DFT results

r²SCAN predicts that Ba3Au2In9 (space group No. 71) has a NN Au–In separation of 2.84 Å, an In–In nearest-neighbor distance of 2.99 Å and a NN Ba–In separation of 3.57 Å.